Computed values

compound	space group	system	measured	functional	remark	result
Pt(001)/BaO-terminated BaZrO$_{3}$(001) (cubic perovskite type) interface	-	-	-	r2SCAN+rVV10 with HSE06 band edges	-	n-type Schottky barrier 2.06 eV
Hf$_{3}$VC$_{4}$	I4/mmm	-	-	HSE	-	calculated band gap 0.00 eV
orthorhombic CdNa₂GeF₈	#65	-	-	r2SCAN shifted to the HSE06 gap	-	n(0) 1.41; optical dielectric constant 1.99; refractive index n (λ = 589 nm) 1.42; birefringence in the long-wavelength limit 0.029; birefringence at a wavelength of 589 nm 0.031; Abbe value 85
KGaCl$_{4}$ (potassium tetrachlorogallate)	Pnna	-	-	r2SCAN+rVV10	-	specific heat c$_{v}$ at 298 K 0.556 J/(g K)
Ca$_{3}$Ni$_{2}$As$_{3}$	Cmcm	-	-	r²SCAN	-	number of 3d electrons per nickel atom in filled states 9.0; normalized first moment of the occupied Ni 3d projected density of states about E$_{F}$ -1.82 eV; number of 4s electrons per arsenic atom in filled states 1.7; normalized first moment of the occupied As 4s projected density of states about E$_{F}$ -11.14 eV; number of 4p electrons per arsenic atom in filled states 4.4; normalized first moment of the occupied As 4p projected density of states about E$_{F}$ -3.17 eV
CsCl-type MnPd	-	+2% equibiaxial strain in (110), other strain components zero	-	r²SCAN	not the ground state	lowest zone-center optical phonon frequency (negative if imaginary) 178.7 1/cm
Fe$_{2}$PdBr$_{6}$Cl$_{2}$	P$\bar{3}$	-	-	HSE	-	calculated E$_{g}$ (monolayer) 2.13 eV
Ba2NF	R-3m	at 4 GPa	-	evGW0@r2SCAN	-	calculated band gap 1.82 eV
Cs$_{2}$MnI$_{5}$	P4/mmm	-	-	r2SCAN+U+rVV10	-	average partial charge on cesium by Bader partitioning 0.84 e; average partial charge on manganese by Bader partitioning 1.21 e; average partial charge on iodine by Bader partitioning -0.58 e
Ca$_{2}$SiO$_{4}$ (C2S)	C2/c	-	Ca2SiO4 (phase not stated): density 2.97 g/cm³ (293 K, approximate)	r²SCAN	-	distance to the convex hull 52 meV atom⁻¹; cohesion energy 6.16 eV/atom; mass density 3.03 g/cm^3
BaYGa$_{2}$	P4/mmm	-	-	r²SCAN	-	hyperbolic spectral bandwidth Δ(ħω) 0.00 eV; ⟨ε$_{2}$^inter⟩ (800–2500 nm) 17
LaAgGa	P$\bar{6}$m2	-	-	r²SCAN	-	hyperbolic spectral bandwidth Δ(ħω) 0.00 eV; ⟨ε$_{2}$^inter⟩ (800–2500 nm) 33
ZrTiTa2Mo6	Amm2	-	-	r²SCAN	-	average distance from Zr to its 8 nearest neighbors 2.816 Å
SrCdBiH	P4/nmm	-	-	r2SCAN shifted to the HSE06 gap	-	n(0) 3.46; optical dielectric constant 12.0; refractive index n (λ = 589 nm) 4.62; birefringence in the long-wavelength limit 0.112; birefringence at a wavelength of 589 nm 0.174; photon energy at which the direct absorption coefficient reaches 1 μm⁻¹ 1.47 eV
LaEuI4	C2/c	at 600 K	-	r2SCAN+rVV10	-	50% thermal conductivity accumulation frequency at 100 nm grain size 29 1/cm; 90% thermal conductivity accumulation frequency at 100 nm grain size 83 1/cm
MgZr6Al	P4/mmm	-	-	r²SCAN	-	enthalpy of formation -0.14 eV/atom